[r²SCAN shifted to the HSE06 gap + spin-orbit coupling] cubic perovskite RbPbF3 (space group Pm-3m): direct absorption at 589 nm = 0.00 per μm, efficiency of an ideal solar cell 0.5 μm thick by direct absorption = 6.7 %
[r²SCAN shifted to the HSE06 gap] Na₁₀SrSn₁₂ (space group I-43m, cubic): direct absorption at 589 nm = 44 per μm, efficiency of an ideal solar cell 0.5 μm thick by direct absorption = 30.5 %